Calculated properties

crystal; symmetry; method; remark; calculated band gap [eV]
In₆AlGaAs₆P₂; I4/mmm, #139; r²SCAN; -; 0.00
PdAl; Cmcm; PBEsol; doubtful: the cell isn't fully relaxed; 0.00
Mn₃Ag₃O₄; R3̄m, #166; HSE06; not the ground state; 0.00
Ti₃Se₅Te; R3, #146; HSE06+D3(BJ); -; 0.00